According to HSE06, the W self-interstitial in WZn₃N₄ (No. 31) has a (0/-) thermodynamic transition level above the valence band edge of 2.78 eV, a (0/-) thermodynamic transition level below the conduction band edge of 1.06 eV, a (-/2-) thermodynamic transition level above the valence band edge of 3.65 eV and a (-/2-) thermodynamic transition level below the conduction band edge of 0.19 eV. According to r2SCAN+rVV10, 2H-MoSe₂ has an EFG tensor eigenvalue Vzz for Mo of -7.15 ×10²¹ V/m², an electric field gradient asymmetry η at the molybdenum nucleus of 0.00, a magnitude of CQ(Mo) of 3.80 MHz, a max. NQR freq. (Mo) of 1.14 MHz, an EFG tensor eigenvalue Vzz for Se of -10.5 ×10²¹ V/m² and an electric field gradient asymmetry η at the selenium nucleus of 0.00. At the r2SCAN+rVV10 with HSE06 band edges level, As vacancy in Ca6Bi2AsP (P21/c) shows a (2+/+) thermodynamic transition level above the valence band edge of 0.68 eV, a (2+/+) thermodynamic transition level below the conduction band edge of 0.69 eV, a (+/0) thermodynamic transition level above the valence band edge of 1.36 eV and a (+/0) thermodynamic transition level below the conduction band edge of 0.01 eV. According to r2SCAN+SOC, Pd₆CoCr (No. 123) (remark: not the ground state) has a magnetization M of 0.79 Bohr magnetons per atom.